Simulation summary

Ga5ZnFe2 [Pnnm, #58] | r2SCAN meta-GGA | volume 15.7 Å^3/atom
Pb3SnGe2P6 [P31m] | PBE+D3(BJ) (remark: doubtful: the gap is so narrow that the bands may be inverted) | hole effective mass (harmonic mean over directions) 0.452 m_0
MgWO6 [C2, #5] | r2SCAN meta-GGA | crystal density 3.22 g/cm3 | decomposition energy ΔE_d (compound minus competing phases) 390 meV per atom | cohesive energy of the solid 4.95 eV atom⁻¹
AuI [Cmme] | r2SCAN+rVV10 | conduction-band density of states effective mass 1.32 m_0 | lightest principal electron mass 0.31 m_0 | electron effective mass in the heaviest direction 1.00 m_0 | splitting between the lowest and next conduction bands at the conduction band minimum 0.08 eV | hole density-of-states effective mass 0.46 m_0 | lowest hole effective mass in any crystal direction 0.24 m_0
delafossite AgLuO2 [R-3m, #166] | r2SCANh | magnetization M 0.00 μB per atom
Cu3Na2KSb2 [R-3m, #166], temperature: 300, doping: 20 | a constant relaxation time in r2SCAN | Seebeck coefficient at 300 K and an electron concentration of 10²⁰ cm⁻³ in the constant relaxation time approximation -122 μV/K | CRTA Seebeck coefficient α at a p-type carrier density of 10²⁰ cm⁻³ and 300 K 117 μV/K
Cu2BaSiSe4 [Ama2, #40] | HSEsol | volume 24.0 Å^3/atom
KAu3C4N4 [R-3m, #166] | GGA-PBEsol | magnetization M 0.00 μB per atom